Computed values

HSE06 run on trigonal LaSnSbO6 (space group P312) finished: calculated lowest direct bandgap = 5.252 eV
CAM-B3LYP run on B7P2As3Sb2 (space group R3m), +2.4% biaxial strain in the (11-20) plane finished: calculated lowest direct bandgap = 4.641 eV, energy relative to the unstrained structure = 17.92 meV atom⁻¹, average in-plane normal stress (+ tensile, − compressive) = 8.034 GPa
HSE06 run on tetragonal Ba5Hf4O13 (space group I4/mmm), +2% uniaxial strain along [001], other dimensions held finished: calculated lowest direct bandgap = 5.341 eV
revM06 run on C7H7NO2Se4 (space group P21/c) finished: calculated lowest direct bandgap = 3.994 eV